GGA-PBEsol gives trigonal Cd1 Se3 Sn1 Zn1 (P3m1) a N(E) within ~0.2 eV of EF of 0.129 states/eV per atom.
rMS-RPBEl predicts that tetragonal In1 Ni1 Pd1 Sb1 (P4mm) has a N(E) within ~0.2 eV of EF of 0.386 states/eV per atom and an average electron speed at the Fermi level of 5.731 10⁵ m/s.
LDA predicts that tetragonal Al1 Ir1 Zn2 (I4̄m2) has a N(E) within ~0.2 eV of EF of 0.310 states/eV per atom and an average electron speed at the Fermi level of 5.975 10⁵ m/s.
r²SCAN+D3(BJ)+SOC predicts that cubic Cs2 F6 K1 W1 (Fm3̄m) has a N(E) within ~0.2 eV of EF of 1.075 states/eV per atom.
r²SCAN gives the (11-20) surface of HfWSi2C4 (P3m1) (4.8 Å film) a N(E) within ~0.2 eV of EF of 0.257 states/eV per atom.
SG4 predicts that triclinic As1 Cd1 P3 Pb2 Zn1 (P1) has a N(E) within ~0.2 eV of EF of 0.040 states/eV per atom.
HSE06 gives a (001) film of Cu1 Pt2 (t ≈ 11 Å, outermost Pt atoms replaced with Ni) a N(E) within ~0.2 eV of EF of 0.346 states/eV per atom, a spin polarization near EF of -6.33 % and a largest single-site spin moment (m_max) of 1.008 μB.
r²SCAN predicts that monoclinic Mo1 Nb6 (C2/m) has a N(E) within ~0.2 eV of EF of 1.180 states/eV per atom.
optB88-vdW predicts that orthorhombic La1 Ni1 O3 (Imma) has a N(E) within ~0.2 eV of EF of 0.311 states/eV per atom.
GGA-PBEsol predicts that tetragonal Be2 P4 Pb1 Si1 (I4̄) (constrained to the Be₂GeSiP₄ lattice) has a N(E) within ~0.2 eV of EF of 0.033 states/eV per atom.
r²SCAN gives Ti2ZnGe3 (Amm2) (-2% biaxial strain in the (100) plane) a N(E) within ~0.2 eV of EF of 0.465 states/eV per atom, an E(ε) − E(0) of 8.377 meV atom⁻¹ and an average in-plane stress (tensile positive) of -4.460 GPa.
r²SCAN gives trigonal Au2 Ge2 Y1 Zr1 (P3m1) (remark: doubtful: it relaxed to a cell whose proportions differ from the given one's by over 8%) a N(E) within ~0.2 eV of EF of 0.520 states/eV per atom.
vdW-DF2 gives monoclinic Mo1 Ta2 Te6 (C2/m) (remark: doubtful) a N(E) within ~0.2 eV of EF of 0.366 states/eV per atom.
r²SCAN+SOC gives orthorhombic Ir1 La2 Mg4 Pd1 (Amm2) a N(E) within ~0.2 eV of EF of 0.567 states/eV per atom.
GGA-PBEsol gives tetragonal Ni5 Pt3 (P4/mmm) a N(E) within ~0.2 eV of EF of 1.566 states/eV per atom, a spin polarization near EF of -60.55 %, a largest single-site spin moment (m_max) of 0.691 μB and a mL (most magnetic element) of 0.039 μB.
r²SCAN+D3(BJ) predicts that tetragonal Cu2 S4 V1 (P4̄2m) has a N(E) within ~0.2 eV of EF of 0.772 states/eV per atom.
MS0 predicts that hexagonal In1 Rh1 U1 (P6̄2m) has a N(E) within ~0.2 eV of EF of 1.308 states/eV per atom, a spin polarization near EF of 43.99 % and a largest single-site spin moment (m_max) of 1.920 μB.
HSE03 predicts that CoNi5 (P-62m) (on the lattice of CoPd5) (remark: doubtful: the run may have ended in a false, metastable or unconverged electronic or spin state) has a N(E) within ~0.2 eV of EF of 0.501 states/eV per atom, a spin polarization near EF of -47.72 % and a largest single-site spin moment (m_max) of 2.221 μB.
HSE06 predicts that the tetragonal Ag1 Sb4 Sn5(100) surface (I4/mmm) (film thickness 6.0 Å) has a N(E) within ~0.2 eV of EF of 0.296 states/eV per atom.
MS1 gives LiCu2BiS4 (I-42m) (+1.5% biaxial strain in the (001) plane) a N(E) within ~0.2 eV of EF of 0.375 states/eV per atom.
r²SCAN+SOC predicts that Sr2Au2InGa5 (C2) (on the lattice of Sr2Zn2InGa5) has a N(E) within ~0.2 eV of EF of 0.362 states/eV per atom.
GGA-PBEsol predicts that orthorhombic B6 Lu1 Mn2 (Immm) has a N(E) within ~0.2 eV of EF of 0.403 states/eV per atom, a spin polarization near EF of 16.69 % and a largest single-site spin moment (m_max) of 0.551 μB.
r²SCAN+SOC gives tetragonal Ag8 Pb1 (I4/mmm) (remark: doubtful) a N(E) within ~0.2 eV of EF of 0.229 states/eV per atom.
WC predicts that tetragonal Ge1 La1 P1 Ru2 (I4mm) has a N(E) within ~0.2 eV of EF of 0.454 states/eV per atom.
HSE06 gives monoclinic C3 Si3 Sn2 (Pm) a N(E) within ~0.2 eV of EF of 0.160 states/eV per atom, a G_Hill of 66.83 GPa, an isotropic Young's modulus in the Voigt–Reuss–Hill (VRH) scheme of 164.0 GPa, an isotropic Poisson ratio (VRH) of 0.227, a polycrystalline longitudinal sound velocity of 6.168 km/s and a shear sound speed (polycrystalline) of 3.666 km/s.
HSE06 predicts that B2 iron monosilicide ((001) plane strained biaxially by +1%) has a N(E) within ~0.2 eV of EF of 0.046 states/eV per atom, an E(ε) − E(0) of 4.033 meV atom⁻¹ and an average in-plane stress (tensile positive) of 6.364 GPa.
r²SCAN+D3(BJ)-ATM predicts that γ-TiCu (P4/nmm) (+1.5% shear strain between [001] and [100]) has a N(E) within ~0.2 eV of EF of 0.575 states/eV per atom, an average electron speed at the Fermi level of 3.913 10⁵ m/s, an E(ε) − E(0) of 0.876 meV atom⁻¹ and a shear stress of 1.363 GPa.
LDA predicts that LaYSn2 (P4/mmm) has a N(E) within ~0.2 eV of EF of 0.946 states/eV per atom.
GGA-PBEsol gives LaAgN (P4/nmm) a N(E) within ~0.2 eV of EF of 0.222 states/eV per atom, a G_Hill of 53.18 GPa, an isotropic Young's modulus in the Voigt–Reuss–Hill (VRH) scheme of 135.9 GPa, a C11 of 175.2 GPa, a C12 of 87.35 GPa and a C13 of 57.65 GPa.
r²SCAN gives cubic Li1 Ni4 Sc1 (F4̄3m) a N(E) within ~0.2 eV of EF of 0.874 states/eV per atom.
r²SCAN+rVV10 gives rhombohedral Co2 Ni4 Pd1 (R3̄m) a N(E) within ~0.2 eV of EF of 1.145 states/eV per atom, a spin polarization near EF of -74.56 % and a largest single-site spin moment (m_max) of 2.028 μB.
BEEF-vdW predicts that Pd3Au2Ga2 (C2/m) has a N(E) within ~0.2 eV of EF of 0.395 states/eV per atom.